Computed values

With r²SCAN, we obtain for FeGeS in P21/c a field gradient Vzz (S) of 6.45 ×10²¹ V/m², a field gradient's asymmetry (S) of 0.63, a quadrupole coupling size (S) of 10.8 MHz and a highest NQR line (S) of 5.76 MHz.
Calculations on Y5Ge4 in Cmce with r²SCAN yield a plasma frequency of 2.21 eV, a rms Fermi velocity of 3.33 ×10⁵ m/s, a resistivity times mean free path of 35.8 ×10⁻¹⁶ Ω m², a lowest plasma frequency of 0.68 eV, a highest plasma frequency of 2.71 eV and a resistivity times mean free path along best axis of 23.9 ×10⁻¹⁶ Ω m².